DFT results

Compound	Symmetry	Theory	Result
AgNi	Pmma	EAM (force field)	volume of the conventional unit cell 58.18 Å³; number of formula units Z 2
CuAgCo2	Cm	MACE-MPA-0 (machine-learned potential)	unit cell volume (8 atoms) 104.8 Å³